We ran r2SCAN on AlVO4 (P-1) and found that its calculated Eg is 3.72 eV.
When AlVSe4 (P2/m) is calculated with r2SCAN, the calculated Eg is 0.00 eV.
We ran r²SCAN+rVV10 on TlLu2CuS4 (Cmcm) and found that its calculated Eg is 1.08 eV.
When Cs2FeAlO4 (F-43m) is calculated with r²SCAN+U, the calculated Eg is 3.56 eV.
When c-boron nitride (at 2 GPa) is calculated with non-SCC DFTB (tight binding), the calculated Eg is 9.02 eV. In experiments on BN (cubic, F-43m) at ambient pressure, the band gap is 6.17 eV (single crystal, indirect, estimated from luminescence, cathodoluminescence).
We ran r2SCAN on B2 cobalt aluminide (at 15 GPa) and found that its calculated Eg is 0.00 eV. In experiments on CoAl (Pm-3m) at ambient pressure, the band gap is 0 eV (metallic, no gap).
When AgAl (P-6m2) is calculated with r2SCAN, the calculated Eg is 0.00 eV.
When TaC2 (P6/mmm) is calculated with PW91+SOC, the calculated Eg is 0.00 eV.
We ran HSE06 on NaVO2F2 (P21) and found that its calculated Eg is 3.86 eV.
When In4SbP3 (P-4m2) is calculated with HSE06, the calculated Eg is 0.49 eV.
We ran r²SCAN0 on 2H-tin disulfide (P-3m1) (+0.5% biaxial strain in the (0001) plane) and found that its calculated Eg is 2.87 eV. Measurements on SnS2 (P-3m1) find a band gap of 2.2 eV (n-type).
We ran GW (G0W0@r²SCAN) on BiCd2As3Cl4 (Pm) (start: r²SCAN) and found that its calculated Eg is 1.63 eV.